{"formula": "Y6C2N", "sg": "No. 12", "case": "+1.5% biaxial strain in the (010) plane", "xc": "r2SCAN", "V/N [A^3/atom]": 22.9}
{"formula": "EuAgP", "sg": "No. 194", "xc": "r2SCAN", "magnetization [T]": 1.23, "spin polarisation P(E_F) [%]": 100}
{"formula": "PbSn5Cl12", "sg": "No. 12", "xc": "r2SCAN+rVV10", "Cl 3p PDOS per atom integrated over occupied states": 5.4, "centre of gravity of the occupied Cl 3p states with respect to the top of the valence band [eV]": -2.68}
{"formula": "FrGa3", "sg": "I-4m2", "xc": "r2SCAN shifted to the HSE06 gap", "computed energy difference ΔE (absorption onset minus band gap) [eV]": 0.25, "photon energy at which the direct absorption coefficient reaches 10 μm⁻¹ [eV]": 0.85, "α at 589 nm (direct transitions only) [per μm]": 58, "theoretical maximum power conversion efficiency of a 0.5 μm thick solar cell from direct absorption [%]": 7.2}
{"formula": "AgCuCdSiTe4", "sg": "No. 82", "xc": "r2SCAN", "fixed-lattice dE_CBM/dT at 300 K [meV/K]": -0.14, "zero-point renormalization of the conduction band minimum at fixed lattice parameters [meV]": -16, "fixed-lattice ΔE_CBM(300 K) [meV]": -48}
{"formula": "CsTaBr6", "sg": "No. 216", "xc": "HSE06", "computed band gap [eV]": 2.86}
{"formula": "Ge5Si11", "sg": "No. 1", "xc": "HSE06", "computed band gap [eV]": 1.08}
{"formula": "C4H5N3O2", "sg": "No. 1", "case": "at 6 GPa", "xc": "r2SCAN+D3(BJ)-ATM", "computed lowest direct band-gap energy E_dir [eV]": 2.128}
{"formula": "ScSbSe3", "sg": "No. 11", "xc": "r2SCAN and r2SCAN+rVV10", "ε(0)": 19.1}
{"formula": "LaPdCu", "sg": "No. 12", "xc": "r2SCAN", "Fermi-level DOS projected onto La 5d orbitals (per eV per La atom)": 1.04, "Fermi-level DOS projected onto La 4f orbitals (per eV per La atom)": 0.087, "Fermi-level DOS projected onto Pd 4d orbitals (per eV per Pd atom)": 0.14, "Fermi-level DOS projected onto Cu 3d orbitals (per eV per Cu atom)": 0.075}
{"formula": "CsCrF4", "sg": "P-62m", "xc": "r2SCAN+U", "C11 [GPa]": 50.8, "C12 [GPa]": 17.1, "C13 [GPa]": 16.6, "C33 [GPa]": 162, "C44 [GPa]": 16.7}
{"formula": "CuAsSe2", "sg": "No. 33", "xc": "r2SCAN", "minimum As–Se interatomic distance [Å]": 2.36, "minimum Cu–Se interatomic distance [Å]": 2.37}